Computed values

triclinic AgS2O7 (silver(II) disulfate) (P-1, #2), T/K = 300 by r2SCAN meta-GGA → cubic forces at classical thermal displacements percent of harmonic 14
cubic Ni2TaAl (Fm-3m, #225) by r2SCAN meta-GGA → mean Bader basin volume (Ni) 15.6 Å³, mean Bader basin volume (Ta) 13.8 Å³, mean Bader basin volume (Al) 7.2 Å³